DFT-PBEsol predicts that TaNbCN [P3m1] has a unit cell volume (4 atoms) of 43.74 Å³ and a volume per atom of 10.93 Å³. DFT (r2SCAN) predicts that Nb3TaTi [C2/m, #12] has a unit cell volume (20 atoms) of 356.6 Å³. r2SCAN+rVV10 gives germanium disulfide [P41212, #92] a unit cell volume of 277.0 Å³ and a number of formula units Z of 4. PET-MAD-S 1.6 (machine-learned potential) gives Lu3InN4 [Cmmm] a unit cell volume of 207.9 Å³, a number of formula units Z of 2 and a volume per atom of 12.99 Å³. revTPSS gives Li2BaTe2 [I4/mmm, #139] a unit cell volume (Z = 2) of 284.2 Å³. DFT (r2SCAN) gives Bi2O3 [R3] a unit cell volume (hexagonal axes) of 3297 Å³ and a number of formula units Z of 39. DFT (r2SCAN) predicts that Al4Cu2W3 [C2/m, #12] has a unit cell volume (18 atoms) of 256.7 Å³. DFT-PBE predicts that Mn2NbAs [Fm-3m, #225] has a unit cell volume (Z = 4) of 207.8 Å³. DFT (r2SCAN) predicts that MnRhNiIn [Pmmm] has a unit cell volume of 58.57 Å³ and a number of formula units Z of 1. DFT (r2SCAN) predicts that RhPdY2 [P4/mmm, #123] has a unit cell volume of 82.73 Å³ and a number of atoms in the cell of 4. DFT (r2SCAN) gives InNi2Zr2Sb [Pm, #6] a unit cell volume (Z = 4) of 457.0 Å³ and a volume per atom of 19.04 Å³. rev-vdW-DF2 predicts that Pb2SeTe [Cm, #8] has a unit cell volume of 252.8 Å³ and a number of formula units Z of 2. DFT (r2SCAN) gives Cd2GeSiP4 [I-4] a unit cell volume of 349.4 Å³ and a number of formula units Z of 2. DFT (r2SCAN) gives PdCoP6 [C2/m, #12] a unit cell volume (32 atoms) of 497.6 Å³. DFT (r2SCAN) predicts that PdCrGe [P-62m, #189] has a unit cell volume (Z = 3) of 139.4 Å³. hybrid DFT (HSE06) predicts that B6P2AsSb3 [P3m1] has a unit cell volume (Z = 1) of 180.1 Å³ and a volume per atom of 15.01 Å³. r2SCAN+rVV10 gives AgTeSe2 [Pmn21] a unit cell volume (Z = 2) of 213.6 Å³. r2SCAN+rVV10 gives Bi2RbF7 [C2/m, #12] a unit cell volume (20 atoms) of 333.8 Å³. MACE-MPA-0 (machine-learned potential) gives HgZn3SeSTe2 [P3m1, #156] a unit cell volume (8 atoms) of 219.8 Å³ and a volume per atom of 27.47 Å³. PET-OMat-S (machine-learned potential) predicts that ZrTi3Co2Si2 [Pm] has a unit cell volume of 121.6 Å³ and a number of atoms in the cell of 8. r2SCAN+rVV10 predicts that Zn2MgSi3N6 [Cm, #8] has a unit cell volume of 251.6 Å³ and a number of atoms in the cell of 24. DFT (r2SCAN) gives rhombohedral cesium germanium trichloride [R3m, #160] a unit cell volume (hexagonal axes) of 486.0 Å³, a number of atoms in the cell of 15 and a volume per atom of 32.40 Å³. r2SCAN+U gives Rb2NpCl4F2 [C2/m] a unit cell volume of 491.2 Å³ and a number of atoms in the cell of 18. r2SCAN+rVV10 gives BiBaK [P63/mmc, #194] a unit cell volume of 239.9 Å³ and a number of atoms in the cell of 6.